Computed values

r2SCAN+rVV10 predicts that HgCN2 (P21/c) has a mean Bader charge on mercury atoms of 1.00 e, a mean Bader charge on carbon atoms of 1.73 e and a mean Bader charge on nitrogen atoms of -1.37 e. r²SCAN predicts that rhombohedral Mg2Ag2Zn15 intermetallic (R-3m) has a volume-specific absorption cross-section σ_abs/V of a small sphere in H₂O (400–700 nm) of 7.4 μm²/μm³ and a volume-specific absorption cross-section σ_abs/V of a small sphere in H₂O (700–1350 nm) of 2.7 μm²/μm³.